SmCrS3 (#62); r²SCAN (remark: 4f levels left out); distance to the convex hull: 0.0 meV per atom; theoretical density: 5.29 g/cc; total magnetic moment μ_tot excluding 4f electrons: 0.00 μB per formula unit
GaRhMoO6 (#102); r²SCAN; distance to the convex hull: 43 meV per atom; cohesion energy: 5.15 eV/atom; theoretical density: 6.39 g/cc
Tl3CrPu2Se6 (#12); r2SCAN+rVV10; distance to the convex hull: 44 meV per atom; cohesion energy: 3.99 eV/atom; theoretical density: 8.16 g/cc; formation enthalpy with spin-orbit coupling: -1.078 eV/atom
C7H14N4O5S (#1); r2SCAN+rVV10; distance to the convex hull: 248 meV per atom; cohesion energy: 4.35 eV/atom; theoretical density: 1.72 g/cc
AgPb2US5 (#36); r2SCAN+rVV10; distance to the convex hull: 11 meV per atom; cohesion energy: 4.34 eV/atom; theoretical density: 6.91 g/cc; formation enthalpy with spin-orbit coupling: -0.878 eV/atom
Ba5Bi2 (#15); r2SCAN+rVV10; distance to the convex hull: 27 meV per atom; cohesion energy: 3.17 eV/atom; theoretical density: 5.34 g/cc; formation enthalpy with spin-orbit coupling: -0.842 eV/atom
La2BiCuSe5 (#36); r2SCAN+rVV10; distance to the convex hull: 13 meV per atom; cohesion energy: 4.63 eV/atom; theoretical density: 6.93 g/cc; formation enthalpy with spin-orbit coupling: -1.421 eV/atom
RbCa2CeCl8 (#10); r2SCAN+U; distance to the convex hull: 68 meV per atom; theoretical density: 2.58 g/cc
TlCdI3 (#62); r2SCAN+rVV10; distance to the convex hull: 2 meV per atom; cohesion energy: 2.33 eV/atom; theoretical density: 6.44 g/cc; formation enthalpy with spin-orbit coupling: -0.677 eV/atom
BiHgInS4 (#74); r2SCAN+rVV10; distance to the convex hull: 52 meV per atom; cohesion energy: 3.08 eV/atom; theoretical density: 6.21 g/cc; formation enthalpy with spin-orbit coupling: -0.427 eV/atom
Na3Al(HPO4)(PO4)(OH) (#12); r²SCAN; distance to the convex hull: 0.0 meV per atom; cohesion energy: 4.94 eV/atom; theoretical density: 2.70 g/cc
C6H6N2O (#14); r2SCAN+rVV10; distance to the convex hull: 181 meV per atom; cohesion energy: 5.03 eV/atom; theoretical density: 1.47 g/cc
AuPaI6 (P-1); r2SCAN+rVV10; distance to the convex hull: 12 meV per atom; cohesion energy: 3.19 eV/atom; theoretical density: 6.04 g/cc; formation enthalpy with spin-orbit coupling: -0.767 eV/atom
CuMg2WO6 (#14); r2SCAN+U; distance to the convex hull: 85 meV per atom; theoretical density: 6.16 g/cc
Sr2LaIr (#156); r²SCAN; distance to the convex hull: 51 meV per atom; cohesion energy: 4.01 eV/atom; theoretical density: 5.12 g/cc; formation enthalpy with spin-orbit coupling: -0.319 eV/atom
Sr2MnMoO6 (#1); r2SCAN+U; distance to the convex hull: 11 meV per atom; theoretical density: 5.56 g/cc; vs measured: Sr2MnMoO6 ((NH4)3FeF6 type, Fm-3m): density = 5.516 g/cm³ (X-ray density)
vlodavetsite (Ca2Al(SO4)2ClF2·4H2O); r²SCAN; distance to the convex hull: 2 meV per atom; cohesion energy: 4.44 eV/atom; theoretical density: 2.38 g/cc
KMgNpCl6 (#163); r2SCAN+rVV10; distance to the convex hull: 71 meV per atom; cohesion energy: 4.05 eV/atom; theoretical density: 3.23 g/cc; formation enthalpy with spin-orbit coupling: -2.301 eV/atom
Ba3Bi4 (#43); r2SCAN+rVV10; distance to the convex hull: 21 meV per atom; cohesion energy: 3.38 eV/atom; theoretical density: 7.13 g/cc; formation enthalpy with spin-orbit coupling: -0.982 eV/atom
C8H6F3IO6S (#2); r2SCAN+rVV10; distance to the convex hull: 298 meV per atom; cohesion energy: 4.69 eV/atom; theoretical density: 2.33 g/cc; formation enthalpy with spin-orbit coupling: -0.689 eV/atom
MgZnCo4S8 (#216); r²SCAN; distance to the convex hull: 40 meV per atom; cohesion energy: 3.97 eV/atom; theoretical density: 4.27 g/cc
TiTa3(PO4)6 (P1); r2SCAN+U; distance to the convex hull: 0.0 meV per atom; theoretical density: 3.98 g/cc; formation enthalpy with spin-orbit coupling: -2.826 eV/atom
Na2Pb3ZrTe6 (#12); r2SCAN+rVV10; distance to the convex hull: 25 meV per atom; cohesion energy: 3.50 eV/atom; theoretical density: 6.62 g/cc; formation enthalpy with spin-orbit coupling: -0.734 eV/atom
Ca2AgCuF8 (#2); r2SCAN+U; distance to the convex hull: 37 meV per atom; theoretical density: 4.22 g/cc